r2SCAN+SOC gives CuCrHfS4 (Cm) a μ_orb of Cu (spins ∥ b) of 0.001 μ_B and an orbital moment μL of Cu for spins parallel to [−0.06 0 1] of 0.003 μ_B.
r2SCAN+rVV10 predicts that Ca₂InBi₅ (Cmmm) has a bandwidth of hyperbolic dispersion of 0.00 eV and an average imaginary part of the interband relative permittivity (800–2500 nm) of 59.
r²SCAN predicts that Nb12CS15 (Pm) has a computed E_LUMO − E_HOMO of 0.000 eV.
HSE gives oxygen-site carbon in Ag₂O₃ (silver(III) oxide) (Fdd2) (Wyckoff site 16b, x = 0.02, y = 0.33, z = 0.12) a (2+/+) thermodynamic transition level above the valence band edge of 0.59 eV and a (2+/+) thermodynamic transition level below the conduction band edge of 1.17 eV.
r²SCAN gives Cu6SnGe (P-6m2) a reflectivity for light of wavelength 450 nm of 51 %, a reflectivity for light of wavelength 550 nm of 71 %, a reflectivity for light of wavelength 633 nm of 67 % and a reflectivity for light of wavelength 650 nm of 65 %.
r²SCAN predicts that Li₇CuSi₂ (Pnma) has a volume of 15.0 Å^3/atom.
GGA-PBEsol predicts that Cd₂Zr₃O₈ (C2/m) has an electron band mass of 0.47 mₑ.
r²SCAN gives La₄Mg₃Co (P4/mmm) a D(EF) of 0.76 per eV per atom.